| Compound | Symmetry | Case | Method | Result |
|---|---|---|---|---|
| CrCo8 | I4/mmm | - | PBEsol+DMFT | largest long-lived d-shell local moment in the paramagnetic state 0.452 μ_B; maximum equal-time d-shell moment 2.092 μ_B; m*/m_band 1.790 |
| orthorhombic yttrium orthoaluminate (YAlO3) | No. 62 | W(Al), 1 in 8 | r²SCAN | total spin magnetic moment of the cell 3 μ_B |